Calculated properties

At the r2SCAN+rVV10 level, Au2 Ba3 Bi2 [R3m] shows a cell volume (hexagonal axes, 21 atoms) of 777.0 Å³.
At the MS1 level, Ba1 O6 Sb2 [P4/mmm] shows a cell volume (9 atoms) of 128.4 Å³ and a volume per atom of 14.27 Å³.
According to PBE, NiAlGe [F-43m] has a cell volume (Z = 4) of 180.6 Å³.
At the optB86b-vdW level, Ti1 Zn1 Zr1 [P4/mmm] shows a cell volume (Z = 2) of 108.0 Å³.
At the PBEsol level, hexagonal V$_{2}$N shows a cell volume (9 atoms) of 91.47 Å³.
At the r2SCAN level, BaPr2NiO5 [P4/mbm] shows a cell volume (Z = 2) of 262.8 Å³.
According to r2SCAN, Cd3 Hg1 Se1 Te4 Zn1 [C222] has a cell volume of 1303 Å³, a number of formula units Z of 4 and a volume per atom of 32.56 Å³.
According to PBEsol, Au2 Ir1 [I4/mmm] has a cell volume (6 atoms) of 95.94 Å³ and a volume per atom of 15.99 Å³.
At the r2SCAN level, SrRh5As2 [Immm] shows a cell volume (16 atoms) of 269.3 Å³.
According to r2SCAN, B2 Ti1 W1 [Amm2] has a cell volume (8 atoms) of 81.84 Å³.
According to PBEsol, Co5 Ir4 [I4/mmm] has a cell volume (18 atoms) of 216.9 Å³.
According to rev-vdW-DF2, Ga2 In2 O3 Te3 [Cm] has a cell volume of 458.0 Å³ and a number of formula units Z of 2.